## aluminium vanadate (space group P-1)
r2SCAN results
cell volume V: 424.4 Å³
number of formula units Z: 6
volume per atom: 11.79 Å³